First-principles data

Calculations on Pa2SeCl8 in C2/m with r2SCAN+SOC yield a valence spin splitting of 0.00 meV, a valence spin splitting coefficient α of 0.00 eV Å, a conduction spin splitting of 0.00 meV and a conduction spin splitting coefficient α of 0.00 eV Å.
With r2SCAN+SOC, we obtain for W11MoO36 in Pmmm a valence spin splitting of 0.00 meV, a valence spin splitting coefficient α of 0.00 eV Å, a conduction spin splitting of 0.00 meV and a conduction spin splitting coefficient α of 0.00 eV Å.
Calculations on SrLa2Se4 in Fd-3m with r2SCAN+SOC yield a valence spin splitting of 0.00 meV, a valence spin splitting coefficient α of 0.00 eV Å, a conduction spin splitting of 0.00 meV and a conduction spin splitting coefficient α of 0.00 eV Å.
With r2SCAN+SOC, we obtain for sodium hexafluoroniobate(V) in R-3 a valence spin splitting of 0.00 meV, a valence spin splitting coefficient α of 0.00 eV Å, a conduction split off energy of 0.13 eV, a conduction spin splitting of 0.00 meV and a conduction spin splitting coefficient α of 0.00 eV Å.
Calculations on alpha′-gallium sesquisulfide in Cc with r2SCAN+SOC yield a valence spin splitting of 2 meV and a conduction spin splitting of 0.00 meV.
Calculations on TlNi2S3 in P-3m1 with r2SCAN+SOC yield a valence spin splitting of 0.00 meV, a valence spin splitting coefficient α of 0.00 eV Å, a conduction spin splitting of 0.00 meV and a conduction spin splitting coefficient α of 0.00 eV Å.
Calculations on Ag3CuS2 in I41/a with r2SCAN+SOC yield a valence spin splitting of 0.00 meV, a valence spin splitting coefficient α of 0.00 eV Å, a conduction spin splitting of 0.00 meV and a conduction spin splitting coefficient α of 0.00 eV Å.
With r2SCAN+SOC, we obtain for RbSrVS4 in P21/m a valence spin splitting of 0.00 meV, a valence spin splitting coefficient α of 0.00 eV Å, a conduction spin splitting of 0.00 meV and a conduction spin splitting coefficient α of 0.00 eV Å.
With r2SCAN+SOC, we obtain for Te2SeO7 in Pmn21 a valence spin splitting of 1 meV, a valence spin splitting coefficient α of 0.05 eV Å and a conduction spin splitting of 15 meV.
With r2SCAN+SOC, we obtain for Ag2PtBr8 in C2/m a valence spin splitting of 0.00 meV, a valence spin splitting coefficient α of 0.00 eV Å, a conduction spin splitting of 0.00 meV and a conduction spin splitting coefficient α of 0.00 eV Å.
With r2SCAN+SOC, we obtain for Cs2SnTeS2 in C2/m a valence spin splitting of 0.00 meV, a valence spin splitting coefficient α of 0.00 eV Å, a conduction spin splitting of 0.00 meV and a conduction spin splitting coefficient α of 0.00 eV Å.
With r2SCAN+SOC, we obtain for KLiF2 in P4/nmm a valence spin splitting of 0.00 meV, a valence spin splitting coefficient α of 0.00 eV Å, a conduction spin splitting of 0.00 meV and a conduction spin splitting coefficient α of 0.00 eV Å.
With r2SCAN+SOC, we obtain for BiHgInS4 in Imma a valence spin splitting of 0.00 meV, a valence spin splitting coefficient α of 0.00 eV Å, a conduction spin splitting of 0.00 meV and a conduction spin splitting coefficient α of 0.00 eV Å.
Calculations on Rb2CaSe2 in Ibam with r2SCAN+SOC yield a valence spin splitting of 0.00 meV, a valence spin splitting coefficient α of 0.00 eV Å, a conduction spin splitting of 0.00 meV and a conduction spin splitting coefficient α of 0.00 eV Å.
Calculations on C6H5O7PSSn2 in P-1 with r2SCAN+SOC yield a valence spin splitting of 0.00 meV, a valence spin splitting coefficient α of 0.00 eV Å, a conduction spin splitting of 0.00 meV and a conduction spin splitting coefficient α of 0.00 eV Å.
With r2SCAN+SOC, we obtain for Zn2InSbO6 in C2/c a valence spin splitting of 0.00 meV, a valence spin splitting coefficient α of 0.00 eV Å, a conduction spin splitting of 0.00 meV and a conduction spin splitting coefficient α of 0.00 eV Å.
Calculations on RbCd2Cl5 in Cmcm with r2SCAN+SOC yield a valence spin splitting of 0.00 meV, a valence spin splitting coefficient α of 0.00 eV Å, a conduction spin splitting of 0.00 meV and a conduction spin splitting coefficient α of 0.00 eV Å.
Calculations on K2SnSe3 in P-1 with r2SCAN+SOC yield a valence spin splitting of 0.00 meV, a valence spin splitting coefficient α of 0.00 eV Å, a conduction spin splitting of 0.00 meV and a conduction spin splitting coefficient α of 0.00 eV Å.
With r2SCAN+SOC, we obtain for AgBi5Te8 in F-43m a valence spin splitting of 39 meV, a conduction spin splitting of 260 meV and a conduction spin splitting coefficient α of 1.9 eV Å.
Calculations on C19H14F3N3 in P-1 with r2SCAN+SOC yield a valence spin splitting of 0.00 meV, a valence spin splitting coefficient α of 0.00 eV Å, a conduction spin splitting of 0.00 meV and a conduction spin splitting coefficient α of 0.00 eV Å.
With r2SCAN+SOC, we obtain for NaAlUO5 in C2/c a valence spin splitting of 0.00 meV, a valence spin splitting coefficient α of 0.00 eV Å, a conduction spin splitting of 0.00 meV and a conduction spin splitting coefficient α of 0.00 eV Å.
With r2SCAN+SOC, we obtain for NaTlBr4 in Cmcm a valence spin splitting of 0.00 meV, a valence spin splitting coefficient α of 0.00 eV Å, a conduction spin splitting of 0.00 meV and a conduction spin splitting coefficient α of 0.00 eV Å.
With r2SCAN+SOC, we obtain for Cs2Ca2Be3F12 in P213 a valence spin splitting of 5 meV and a conduction spin splitting of 0.00 meV.
Calculations on K2BiUO6 in P4/m with r2SCAN+SOC yield a valence spin splitting of 0.00 meV, a valence spin splitting coefficient α of 0.00 eV Å, a conduction spin splitting of 0.00 meV and a conduction spin splitting coefficient α of 0.00 eV Å.